Within WC, Hf2N2S (Immm, no. 71) is found to have a unit-cell volume of 162.8 Å³ and a number of atoms in the cell of 10.
Within DFT-PBEsol, NaCuHgSiSSe3 (P1) is found to have a unit-cell volume of 188.5 Å³ and a number of formula units Z of 1.
orthorhombic NiGe (Pnma) was studied in DFT-r2SCAN, where its unit-cell volume (8 atoms) equals 106.2 Å³.
GaAlIn2Sb4 (gallium aluminum indium antimonide) (Cm, no. 8) was studied in AM05, where its unit-cell volume equals 516.4 Å³ and its number of formula units Z equals 2.
the W-Pd compound W4Pd (Fmmm, no. 69) was studied in EAM (force field), where its unit-cell volume equals 321.3 Å³ and its number of formula units Z equals 4.
cubic Co3O4 was studied in DFT-r2SCAN, where its unit-cell volume equals 521.9 Å³ and its number of formula units Z equals 8.
Within PET-OMat-S (machine-learned potential), the Co-Pt-Cu-Al compound CoPtCuAl3 (Cmmm, no. 65) is found to have a unit-cell volume of 635.1 Å³, a number of atoms in the cell of 48 and a volume per atom of 13.23 Å³.
the Pd-In-Bi compound Pd4InBi7 (P-43m, no. 215) was studied in DFT-r2SCAN, where its unit-cell volume (12 atoms) equals 309.7 Å³.
the Co-Pd-Cu-Sn compound CoPd3Cu2Sn6 (P-3m1, no. 164) was studied in DFT-PBEsol, where its unit-cell volume equals 224.1 Å³ and its number of atoms in the cell equals 12.
In2GaAl2BAs6 (Cm) was studied in DFT-PBEsol, where its unit-cell volume equals 544.7 Å³ and its number of formula units Z equals 2.
Within DFT-HSE06, the Sr-Ca-Li compound SrCa3Li2 (P4mm, no. 99) is found to have a unit-cell volume of 230.9 Å³, a number of atoms in the cell of 6 and a volume per atom of 38.49 Å³.
Na3Np2PuSe6 (sodium neptunium plutonium selenide) (C2/m, no. 12) was studied in r²SCAN+rVV10, where its unit-cell volume equals 635.8 Å³ and its number of atoms in the cell equals 24.
CdS2SeZn2 (C222, no. 21) was studied in Stillinger-Weber (force field) (remark: doubtful: it relaxed to a cell whose proportions differ from the given one's by over 8%), where its unit-cell volume equals 255.7 Å³ and its number of formula units Z equals 2.
BrCu2GaS2 (I-4m2, no. 119) was studied in r²SCAN+rVV10, where its unit-cell volume equals 234.6 Å³ and its number of formula units Z equals 2.
Mn2IrSi (manganese iridium silicide) (F-43m, no. 216) was studied in DFT-r2SCAN (remark: doubtful), where its unit-cell volume equals 216.3 Å³, its number of formula units Z equals 4 and its volume per atom equals 13.52 Å³.
Within PET-OMat-S (machine-learned potential), Mg4La4CdHg3In4 (P-43m) is found to have a unit-cell volume of 423.2 Å³ and a number of formula units Z of 1.